Calculated properties

formula, symmetry, system, functional, density of states within about 0.4 eV of the Fermi level [states/eV per atom]
In2Al4N5Sb, P3m1, -, DFT-r2SCAN, 0.105
BaZnAl3, I4mm, "Sn substituting for Al (5-fold site), 1 in 15", r2SCAN+SOC, 0.316
Ta4Nb7, P-1, at 12 GPa, DFT-PBEsol, 1.324
ordered W0.5Mo0.5Ge0.25Si1.75, Cm, "neutral W-site vacancy (next to 2 Ge and 8 Si), 36-atom cell", DFT-PBEsol, 0.135